Ag3FO4S [P-43m]; r2SCAN meta-GGA; average on-site force constant of Ag: 44 N/m; average on-site force constant of S: 1130 N/m; average on-site force constant of O: 330 N/m; average on-site force constant of F: 48 N/m
Mg3O11Ta6 [P-3m1]; r2SCAN meta-GGA; average on-site force constant of Mg: 179 N/m; average on-site force constant of Ta: 454 N/m; average on-site force constant of O: 210 N/m
SrPdPt2O6 [Cmmm]; r2SCAN meta-GGA; average on-site force constant of Sr: 160 N/m; average on-site force constant of Pd: 310 N/m; average on-site force constant of Pt: 594 N/m; average on-site force constant of O: 247 N/m
monoclinic double perovskite NbO6SmSr2; r2SCAN meta-GGA; average on-site force constant of Sr: 107 N/m; average on-site force constant of Sm: 241 N/m; average on-site force constant of Nb: 419 N/m; average on-site force constant of O: 162 N/m
Cs3AlGe2O7 [C2/c]; r2SCAN meta-GGA; average on-site force constant of Cs: 34 N/m; average on-site force constant of Al: 455 N/m; average on-site force constant of Ge: 595 N/m; average on-site force constant of O: 252 N/m
Ag3CsGd2Te5 [Cmcm]; r2SCAN+rVV10; average on-site force constant of Cs: 31 N/m; average on-site force constant of Ag: 45 N/m; average on-site force constant of Gd: 86 N/m; average on-site force constant of Te: 89 N/m
Mg3MnNi2 [Fd-3m]; r2SCAN meta-GGA; average on-site force constant of Mg: 76 N/m; average on-site force constant of Mn: 150 N/m; average on-site force constant of Ni: 107 N/m
IrNi2O6Zn [R3]; r2SCAN+U; average on-site force constant of Zn: 137 N/m; average on-site force constant of Ni: 219 N/m; average on-site force constant of Ir: 691 N/m; average on-site force constant of O: 214 N/m